orthorhombic RuOF in Pmn21 by DFT (r2SCAN) -> unit-cell volume 68.76 Å³, number of atoms in the cell 6
MnSi6C5N2 in I-4m2 by DFT (r2SCAN) -> unit-cell volume (28 atoms) 290.4 Å³
rhombohedral Sc2C3N6 in R32 by PET-OMAD-S (machine-learned potential) -> unit-cell volume (hexagonal axes, Z = 3) 444.4 Å³
monoclinic Tl6InAs3 in P21/m by r2SCAN+rVV10 -> unit-cell volume 575.4 Å³, number of formula units Z 2
tetragonal MoCo3 in I4/mmm by DFT-PBEsol -> unit-cell volume (Z = 2) 89.64 Å³, volume per atom 11.20 Å³
rhombohedral GdTlSe2 in R-3m by hybrid DFT (HSE06) -> unit-cell volume (hexagonal axes) 357.6 Å³, number of atoms in the cell 12
cubic MgCd3Se4 in P-43m by HSEsol -> unit-cell volume 219.1 Å³, number of formula units Z 1
tetragonal In2SbTe in P4/mmm by r2SCAN+rVV10 -> unit-cell volume 114.0 Å³, number of formula units Z 1
orthorhombic CClF3 in Cmc21 by HSE06+D3 -> unit-cell volume 337.5 Å³, number of formula units Z 4, volume per atom 16.87 Å³
Cs3K3H4F2 in C2 by r2SCAN+D3(BJ)-ATM+SOC -> unit-cell volume (24 atoms) 608.0 Å³, volume per atom 25.33 Å³
triclinic Mg4In3Bi2 in P-1 by r2SCAN+rVV10 -> unit-cell volume (Z = 1) 223.7 Å³
trigonal Zr4TiHfN6 in P3m1 by SevenNet-0 (machine-learned potential) -> unit-cell volume 140.9 Å³, number of atoms in the cell 12, volume per atom 11.74 Å³
Ca3Ag4Au3 in P21/m by DFT (r2SCAN) -> unit-cell volume 1313 Å³, number of formula units Z 6
orthorhombic Cd2Be3S3Se2 in Imm2 by PET-OMAD-S (machine-learned potential) -> unit-cell volume (20 atoms) 380.2 Å³
monoclinic LaLu2F3At6 in Cm by r2SCAN+D3(BJ) -> unit-cell volume 724.8 Å³, number of atoms in the cell 24, volume per atom 30.20 Å³
C11H12ClNO3 in P-1 by r2SCAN+rVV10 -> unit-cell volume 528.6 Å³, number of atoms in the cell 56
Tm2Te5 in Cmcm by r2SCAN+rVV10 -> unit-cell volume 803.9 Å³, number of formula units Z 4
tetragonal RuPt in P4/mmm by PET-OMAD-S (machine-learned potential) -> unit-cell volume (2 atoms) 28.23 Å³
trigonal V3CoNi2Si3 in P3m1 by DFT-PBEsol -> unit-cell volume (Z = 1) 119.3 Å³, volume per atom 13.25 Å³
monoclinic Sb4Bi3Br3 in C2/m by DFT-PBEsol -> unit-cell volume 650.8 Å³, number of atoms in the cell 20, volume per atom 32.54 Å³
trigonal Be7SiN6 in P31m by DFT (r2SCAN) -> unit-cell volume 303.7 Å³, number of formula units Z 3, volume per atom 7.230 Å³
orthorhombic PtAlSi in Cmce by DFT (r2SCAN) -> unit-cell volume (Z = 8) 379.7 Å³, volume per atom 15.82 Å³
SnGeC4 in P3m1 by PET-OMAD-S (machine-learned potential) -> unit-cell volume 130.2 Å³, number of atoms in the cell 12
trigonal Y2Pt3PdAl2 in P3m1 by DFT (r2SCAN) -> unit-cell volume 149.3 Å³, number of formula units Z 1
monoclinic Na2Pa2USe6 in C2/m by r2SCAN+rVV10 -> unit-cell volume 612.0 Å³, number of atoms in the cell 22
orthorhombic Sc2V3Si3 in Amm2 by DFT-PBE -> unit-cell volume (32 atoms) 489.6 Å³
Hf2TiC2N in P-3m1 by DFT-PBEsol -> unit-cell volume (6 atoms) 67.48 Å³
Ba2Au6GaSi in Fm-3m by DFT (r2SCAN) -> unit-cell volume 988.4 Å³, number of atoms in the cell 40
monoclinic TlHfS2F in P21/m by SevenNet-0 (machine-learned potential) -> unit-cell volume (10 atoms) 247.5 Å³
orthorhombic TaTiCo in Ima2 by DFT (r2SCAN) -> unit-cell volume (Z = 4) 178.3 Å³
rhombohedral BaP2B2O7 in R-3m by PET-OMAD-S (machine-learned potential) -> unit-cell volume (hexagonal axes, 36 atoms) 434.4 Å³
Ir6BeZnGa4 in P4mm by DFT (r2SCAN) -> unit-cell volume (Z = 1) 159.2 Å³